Calculated properties

Pt7Al (Fm-3m), elements: metals | r²SCAN | formation energy of the most stable exchange antisite pair: -0.18 eV
AcAl3 (P63/mmc), elements: metals | r²SCAN | formation energy of the most stable exchange antisite pair: 3.85 eV
ScRhGe (Pnma), elements: metals | r²SCAN | formation energy of the most stable exchange antisite pair: 2.89 eV
Cs2InRhTe2Se2 (R-3m), elements: metals | r2SCAN+rVV10 | formation energy of the most stable exchange antisite pair: 2.66 eV